{"compound": "monoclinic HfTiO4", "space_group": "P21/c", "method": "MACE-MPA-0 (machine-learned potential)", "unit cell volume [Å³]": 139.9, "number of atoms in the cell": 12}
{"compound": "NbMo", "space_group": "Cmmm", "method": "r2SCAN meta-GGA", "cell volume V (4 atoms) [Å³]": 66.74}